Calculated properties

Y2NBr3 (C2/m); PBEsol; direction-averaged hole mass m_h (harmonic mean) 2.801 m0; G_H 11.74 GPa; E_Hill 28.86 GPa; highest zone-center phonon frequency of the computed cell 586.0 1/cm; Hill-averaged Poisson ratio 0.229; longitudinal sound velocity v_l (polycrystalline) 2.699 km/s
Ga6AlBAs8 (Pm); RS-DDH; theoretical width of the largest electronic gap close to E_F 0.893 eV; theoretical electronic gap between occupied and empty levels 0.893 eV
Zr2Si (dizirconium silicide) (I4/mcm); r²SCAN+rVV10; magnetic moment per atom 0.0 μ_B/atom
YAuSi (P6_3/mmc); PBEsol; E_f -0.9 eV/atom
Ca3GaAs3 (Pnma); r2SCAN; DOS effective mass m_d* of the conduction band 0.79 m0; N_C (300 K) 1.7e+19 per cm³; energy difference between the first and second conduction bands 0.00 eV; valence-band hole effective mass 0.42 m0; valence-band density-of-states effective mass 0.55 m0; N_v at 300 K 1e+19 per cm³
SrTiAsF (P4/nmm); r2SCAN; abs. cross section per particle volume (small sphere in water, 400–700 nm) 13 μm²/μm³; abs. cross section per particle volume (small sphere in water, 700–1350 nm) 3.8 μm²/μm³
Cu4SiP8 (I4_1/a), V_P, Wyckoff position 16f (0.15, 0.48, 0.1), at the chemical potential limit most favorable to the defect; r²SCAN with HSE06 band edges (remark: further charges may be stable); formation energy at the VBM for charge state 0 2.54 eV; formation energy at the VBM for charge state -1 2.85 eV; formation energy at the VBM for charge state -2 4.20 eV; formation energy at the VBM for charge state -3 5.90 eV
α-bismuth sesquioxide; r2SCAN; largest phonon frequency in the Brillouin zone 568 1/cm; highest zone-center longitudinal optical phonon frequency 568 1/cm; ⟨ω_ph⟩ 249 1/cm; Debye temperature θ_D from the average phonon frequency 478 K; largest gap in the vibrational density of states (VDOS) 0 1/cm; zero-point vibrational energy (ZPVE) 46.3 meV per atom; vs experiment: Debye temperature = 316 K (α)
ThGe (Fm-3m); r2SCAN; interband part of Im ε(ω) at a photon energy of 0.5 eV 39; interband part of Im ε(ω) at a photon energy of 0.75 eV 30; interband part of Im ε(ω) at a photon energy of 1 eV 28; interband part of Im ε(ω) at a photon energy of 1.25 eV 22; interband part of Im ε(ω) at a photon energy of 1.5 eV 18; interband part of Im ε(ω) at a photon energy of 2 eV 13
Nb2NiP (P2_1/m); r2SCAN; R at λ = 450 nm 51 %; R at λ = 550 nm 51 %; R at λ = 633 nm 53 %; R at λ = 650 nm 54 %
Ba2Mn3As2O2 (I4/mmm); r2SCAN; u_rms,∥c(Ba, 298 K) 0.087 Å; u_rms of Ba perpendicular to c at 298 K 0.087 Å; u_rms,∥c(Mn, 298 K) 0.112 Å; u_rms of Mn perpendicular to c at 298 K 0.083 Å; u_rms,∥c(As, 298 K) 0.095 Å; u_rms of As perpendicular to c at 298 K 0.084 Å
Ca2CrNi3P4 (P-4m2); r2SCAN; average volume per atom 15 Å^3/atom
layered perovskite LiLaTiO4; r2SCAN; u_rms,∥c(Li, 298 K) 0.141 Å; u_rms of Li perpendicular to c at 298 K 0.102 Å; u_rms,∥c(La, 298 K) 0.070 Å; u_rms of La perpendicular to c at 298 K 0.070 Å; u_rms,∥c(Ti, 298 K) 0.075 Å; u_rms of Ti perpendicular to c at 298 K 0.059 Å
amorphous Zr54Hf38Ba8 oxide; r²SCAN+rVV10 (remark: a learned potential made the glass; this method failed its lab check; its conductivities tend to be low); Allen-Feldman thermal conductivity at 300 K 0.843 W/m·K; thermal diffusivity (300 K) 0.347 mm²/s
pyrochlore bismuth platinate, Sn_Bi; r²SCAN with HSE06 band edges (remark: further charges may be stable); unpaired electron count at charge +1 0.00; unpaired electron count at charge 0 1
zincblende Si0.5Ge0.5, Sn_Ge–H_i complex, chemically ordered alloy; r2SCAN (remark: Sn_Ge–H_i(+1) can rearrange into a lower defect; Sn_Ge(0) can rearrange into a lower defect); association energy for (Sn_Ge-H_i)^+ from Sn_Ge^0 + H_i^+ (isolated defects minus complex) 0.02 eV
Mn7NiN2 (P4/mmm); PBEsol (remark: doubtful); E_f -0.2 eV/atom
zincblende indium monoarsenide, Na_i; r²SCAN+rVV10 with HSE06 band edges; (+/0) defect level above the top of the valence band 0.42 eV; (+/0) defect level below the bottom of the conduction band 0.00 eV
FeRhIr2 (I4/mmm); r2SCAN; mean atoms-in-molecules (AIM) basin volume for Fe 9.3 Å^3; mean atoms-in-molecules (AIM) basin volume for Rh 13.6 Å^3; mean atoms-in-molecules (AIM) basin volume for Ir 15.9 Å^3
CsRbTiSe2S (C2/m); HSE06; theoretical energy band gap 2.2 eV
AgAu2Zn (Imm2); r2SCAN; L* 90; color coordinate a* 3; CIELAB yellow-blue coordinate b* 19; colour coordinate C* (CIELAB) 19
CsRbGeTeS2 (C2/m); r²SCAN+rVV10; shortest Ge–S bond length 2.15 Å; shortest Ge–Te bond length 2.52 Å; shortest Rb–S bond length 3.33 Å; shortest Cs–S bond length 3.49 Å
AgCuCdSnSe4 (I-4); r²SCAN+rVV10; average Ag Bader charge 0.30 e; average Cu Bader charge 0.44 e; average Cd Bader charge 0.79 e; average Sn Bader charge 1.24 e; average Se Bader charge -0.69 e
Ba3Sr9Al4O16F4 (P422); r2SCAN; elastic modulus c11 164 GPa; elastic modulus c12 60.2 GPa; elastic modulus c13 62.7 GPa; elastic modulus c33 205 GPa; elastic modulus c44 68.4 GPa; elastic modulus c66 57.2 GPa
RbLi(NH2)2 (Pnma); r²SCAN+rVV10; shear elastic modulus 14.0 GPa; elastic modulus (E) 35.3 GPa; Poisson ratio 0.26; theoretical density 2.52 g/cc; bulk modulus (K) 24.6 GPa; Ranganathan–Ostoja-Starzewski anisotropy index 1.1
In2SeS2 (I4_1md); r²SCAN+rVV10; principal component of the electric field gradient at the sulfur site -4.62 ×10²¹ V/m²; asymmetry parameter η of the S EFG tensor 0.34; magnitude of the S quadrupole coupling constant 7.76 MHz; position of the highest-frequency peak in the sulfur NQR spectrum 3.95 MHz
Ca2HfO4 (Pbam); r2SCAN; elastic modulus c44 91.6 GPa; elastic modulus c55 51.2 GPa; elastic modulus c66 81.5 GPa
Ca5Sn2N6 (C2/m); HSE06; theoretical energy band gap 2.4 eV
La4Bi2PTe (P2/m); r²SCAN+rVV10; L* 66; color coordinate a* -2; CIELAB yellow-blue coordinate b* -3; colour coordinate C* (CIELAB) 4
Pb5ZnGa6S15 (Ama2); r²SCAN shifted to the HSE06 gap; a-axis refractive index at 589 nm 2.87; n_b(589 nm) 2.79; refractive index along the c axis at 589 nm 2.80
C34H30N2NiO12 (P-1); r²SCAN+rVV10; hole effective mass along a direction 11° from [01−1] 18 m0
Y2GeRuO8 (C2); r2SCAN (remark: elastically unstable); theoretical density 5.62 g/cc